Calculated properties

monoclinic LiGdHg30Se8S24 (Cm, #8); hybrid DFT (HSE06); calculated bandgap energy 0.76 eV
monoclinic Ag2HgSnSe2S2 (C2, #5), Mössbauer hyperfine parameters of 119Sn; r2SCAN+rVV10; isomer shift (IS) at the Sn site relative to CaSnO3 or SnO2 1.58 mm/s; ΔEQ(Sn) 0.13 mm/s; EFG Vzz (Sn) -1.56 ×10²¹ V/m²; EFG asymmetry (Sn) 0.36
tetragonal TaCo3 (I4/mmm, #139); DFT (r2SCAN); ε1 at 633 nm 14; ε″(633 nm) 32
tetragonal ZrSiO4 (zirconium orthosilicate) (I41/amd, #141), Cl_{O} defect; r2SCAN with HSE06 band edges; free-to-bound emission linewidth at 300 K (hole capture in charge state -1) 0.89 eV
MnFe2 (I41/amd); DFT (r2SCAN); number of 3d electrons per manganese atom in filled states 5.7; occupied Mn 3d band center relative to the Fermi level -2.79 eV; number of 3d electrons per iron atom in filled states 6.7; occupied Fe 3d band center relative to the Fermi level -3.01 eV
corundum-type Mg4Ta2O9 (P-3c1); r2SCAN shifted to the HSE06 gap; ordinary index no at 589 nm (E ⊥ c) 1.94; n (E ∥ c, λ = 589 nm) 1.88
monoclinic MoTlOCl4 (C2, #5); r2SCAN+rVV10; E_form -1.43 eV per atom
hexagonal lanthana, diffusion of interstitial Ti, charge state +2, unpaired electrons: 2; hybrid DFT (HSE06) (remark: The lowest form's or the saddle's largest moves, in the smaller cell and then in HSE06, add up to over 0.8 Å, so HSE06's value is less sure); migration energy for two-dimensional diffusion in the (0 0 1) plane 1.44 eV
BaHTe (R3m); r2SCAN+rVV10 shifted to the HSE06 gap; threshold energy for direct absorption of 1 per micrometer 3.13 eV; calculated absorption edge offset above Eg 0.33 eV; threshold energy for direct absorption of 10 per micrometer 3.26 eV; direct optical absorption coefficient α at λ = 589 nm 0.00 per μm; ideal solar cell efficiency η (thickness L = 0.5 μm, direct absorption) 3.0 %
rhombohedral Sc5InGaN7 (R3m, #160); hybrid DFT (HSE06); calculated direct gap Eg,dir 2.066 eV
monoclinic CaSb2S4 (C2, #5); r2SCAN and r2SCAN+rVV10 (remark: signs depend on the cell's orientation); 43 component of the linear electro-optic tensor r 0.36 pm/V; 52 component of the linear electro-optic tensor r 0.34 pm/V
monoclinic YNi4 (C2/m, #12); DFT (r2SCAN); bulk resistivity times mean free path along the axis where the product is largest 18.0 ×10⁻¹⁶ Ω m²; degree of transport spin polarisation 17 %
triclinic UTe4Br5 (P-1, #2); r2SCAN+rVV10; effective electron mass in the a direction 8.8 m0
monoclinic MnGeS4 (C2/m, #12); r2SCAN+rVV10; stiffness matrix element C44 50.2 GPa; stiffness matrix element C55 29.6 GPa; stiffness matrix element C66 22.1 GPa; stiffness matrix element C15 -9.7 GPa; stiffness matrix element C25 -11.2 GPa; stiffness matrix element C35 -43.8 GPa
orthorhombic HgZn3Se4 (Pmn21, #31), Li_{Hg} defect; r2SCAN+rVV10 with HSE06 band edges; acceptor level (0/−) above Ev 0.06 eV; acceptor level (0/−) below Ec 1.63 eV
orthorhombic MoAu5 (Cmmm, #65); EAM (force field) (remark: not the ground state; without LO-TO splitting); highest optical phonon frequency at Γ 143 cm⁻¹
trigonal PtAuSb2 (P-3m1, #164); PET-OMat-S (machine-learned potential); E_form -0.27 eV per atom
Sc2SiO5 (P21/c); DFT (r2SCAN); net magnetization 0.00 Bohr magnetons per atom
hexagonal SrTcH9 (P63/mmc, #194); DFT (r2SCAN); effective mass of electrons in the (001) plane 1.9 m0; electron effective mass along the c axis 0.78 m0
bixbyite indium(III) oxide (Ia-3, #206), O_{i} defect, under the most favorable growth conditions for the defect; r2SCAN with HSE06 band edges; ΔEf(q = +2) with the Fermi energy at the VBM 1.47 eV; ΔEf(q = +1) with the Fermi energy at the VBM 1.86 eV; ΔEf(q = 0) with the Fermi energy at the VBM 2.86 eV; ΔEf(q = -1) with the Fermi energy at the VBM 5.39 eV; ΔEf(q = -2) with the Fermi energy at the VBM 7.59 eV
monoclinic Ca2RuO4 (dicalcium ruthenate) (P21/c, #14), V_{O}⁰ defect, in the oxygen-rich limit, 4e position at fractional coordinates 0.04, 0.7, 0.82; DFT (r2SCAN); energy of formation 3.83 eV
amorphous GeO2, Y on Ge's site, mean over sites; hybrid DFT (HSE06) (remark: this method failed its lab check; a learned potential made the glass); acceptor level (0/−) above Ev 2.08 eV; acceptor level (0/−) below Ec 3.14 eV
tetragonal LuCuCoP2 (I-4m2, #119); DFT (r2SCAN); E_form -0.78 eV per atom
orthorhombic BaSi6ON8 (Imm2, #44); DFT (r2SCAN); dE_g/dT at 300 K -0.70 meV/K; band gap ZPR -473 meV; ΔEg at 300 K relative to the static-lattice gap -603 meV; change in band gap from 0 to 300 K -130 meV; Tr(ε∞)/3 4.00